Calculations on ScPt2Cu (space group P4/mmm) with r²SCAN yield a bulk resistivity times mean free path along the axis where the product is largest of 38.4 ×10⁻¹⁶ Ω m².

With r²SCAN, we obtain for ZnAlPS (space group No. 160) a hole eff. mass (ab plane) of 0.44 m_e and a hole effective mass along [001] of 2.1 m_e.